When Ir2SrP2 in P3_221 is calculated with r2SCAN+SOC (remark: The undoped crystal's own electrons and holes change the coefficient by 10 μV/K or more up to 10¹⁸ per cm³ at 300 K, up to 10²⁰ at 600 K and up to 10²⁰ at 900 K, and the second set's often at heavier doping and lower temperature too. Those values, of which some even have their sign reversed, hang on the gap, and on giving electrons and holes the same relaxation time. r2SCAN usually makes a gap too narrow. HSE06 gives these bands a gap of 0.51 eV), the intrinsic carrier concentration ni at room temperature is 3.4e+17 per cm³, the intrinsic carrier concentration ni at T = 600 K is 1.9e+19 per cm³ and the intrinsic carrier concentration ni at T = 900 K is 9.6e+19 per cm³.

When AgAlSe2 in P-4m2 is calculated with r2SCAN+SOC, the intrinsic carrier concentration ni at T = 900 K is 1.7e+16 per cm³.

When Mo2BiAgO8 in I-4m2 is calculated with r2SCAN+SOC, the intrinsic carrier concentration ni at T = 900 K is 6.9e+15 per cm³.

We ran HSE06+SOC on HgCu2GeSe3S in Cm and found that its intrinsic carrier concentration ni at room temperature is 3.5e+13 per cm³, its intrinsic carrier concentration ni at T = 600 K is 3.8e+16 per cm³ and its intrinsic carrier concentration ni at T = 900 K is 5.6e+17 per cm³.

When TlBS3 in P2_1/c is calculated with r2SCAN+SOC, the intrinsic carrier concentration ni at T = 900 K is 2.5e+15 per cm³.

We ran r2SCAN+SOC on Sr6N2Te3 in I4/mmm (remark: The undoped crystal's own electrons and holes change the coefficient by 10 μV/K or more up to 10¹⁸ per cm³ at 900 K, and the second set's often at heavier doping and lower temperature too. Those values hang on the gap, and on giving electrons and holes the same relaxation time. r2SCAN usually makes a gap too narrow. HSE06 gives these bands a gap of 1.59 eV) and found that its intrinsic carrier concentration ni at T = 600 K is 6.4e+15 per cm³ and its intrinsic carrier concentration ni at T = 900 K is 4e+17 per cm³.

We ran r2SCAN+SOC on Zn2GeTe4 in I-42m (remark: The undoped crystal's own electrons and holes change the coefficient by 10 μV/K or more up to 10¹⁸ per cm³ at 600 K and up to 10¹⁹ at 900 K, and the second set's often at heavier doping and lower temperature too. Those values hang on the gap, and on giving electrons and holes the same relaxation time. r2SCAN usually makes a gap too narrow. HSE06 gives these bands a gap of 0.88 eV) and found that its intrinsic carrier concentration ni at room temperature is 8e+14 per cm³, its intrinsic carrier concentration ni at T = 600 K is 3.2e+17 per cm³ and its intrinsic carrier concentration ni at T = 900 K is 3.5e+18 per cm³.

When Al8SbAs7 in F-43m is calculated with r2SCAN+SOC, the intrinsic carrier concentration ni at T = 600 K is 1.4e+14 per cm³ and the intrinsic carrier concentration ni at T = 900 K is 1.7e+16 per cm³.

When CaBaTe2 in R-3m is calculated with r2SCAN+SOC, the intrinsic carrier concentration ni at T = 900 K is 4.1e+15 per cm³.

We ran HSE06+SOC on Ta3NaN5 in Cmcm and found that its intrinsic carrier concentration ni at room temperature is 2.7e+21 per cm³, its intrinsic carrier concentration ni at T = 600 K is 2.8e+21 per cm³ and its intrinsic carrier concentration ni at T = 900 K is 2.9e+21 per cm³.

We ran r2SCAN+SOC on Th2N2S in P-3m1 and found that its intrinsic carrier concentration ni at T = 900 K is 5e+15 per cm³.

When SbS2 in C2/m is calculated with r2SCAN+SOC (remark: The undoped crystal's own electrons and holes change the coefficient by 10 μV/K or more up to 10¹⁹ per cm³ at 900 K, and the second set's often at heavier doping and lower temperature too. Those values hang on the gap, and on giving electrons and holes the same relaxation time. r2SCAN usually makes a gap too narrow. HSE06 gives these bands a gap of 1.34 eV), the intrinsic carrier concentration ni at T = 600 K is 1.5e+16 per cm³ and the intrinsic carrier concentration ni at T = 900 K is 7.2e+17 per cm³.

When AuMgLaP2 in P3m1 is calculated with HSE06+SOC, the intrinsic carrier concentration ni at T = 600 K is 2.6e+16 per cm³ and the intrinsic carrier concentration ni at T = 900 K is 7e+17 per cm³.

When SnRhCuS4 in Imma is calculated with r2SCAN+SOC (remark: The undoped crystal's own electrons and holes change the coefficient by 10 μV/K or more up to 10¹⁸ per cm³ at 600 K and up to 10¹⁹ at 900 K, and the second set's often at heavier doping and lower temperature too. Those values, of which some even have their sign reversed, hang on the gap, and on giving electrons and holes the same relaxation time. r2SCAN usually makes a gap too narrow. HSE06 gives these bands a gap of 1.55 eV), the intrinsic carrier concentration ni at T = 600 K is 4.6e+16 per cm³ and the intrinsic carrier concentration ni at T = 900 K is 1.7e+18 per cm³.

When Rh2ZnSe4 in Fd-3m is calculated with HSE06+SOC, the intrinsic carrier concentration ni at T = 600 K is 3.7e+15 per cm³ and the intrinsic carrier concentration ni at T = 900 K is 2.9e+17 per cm³.

We ran r2SCAN+SOC on PdLi2 in P6/mmm (remark: The undoped crystal's own electrons and holes change the coefficient by 10 μV/K or more up to 10²¹ per cm³ at 300 K, up to 10²¹ at 600 K and up to 10²¹ at 900 K, and the second set's often at heavier doping and lower temperature too. Those values, of which some even have their sign reversed, hang on the overlap, and on giving electrons and holes the same relaxation time. HSE06 gives these bands no gap) and found that its intrinsic carrier concentration ni at room temperature is 9.2e+21 per cm³, its intrinsic carrier concentration ni at T = 600 K is 9.2e+21 per cm³ and its intrinsic carrier concentration ni at T = 900 K is 9.2e+21 per cm³.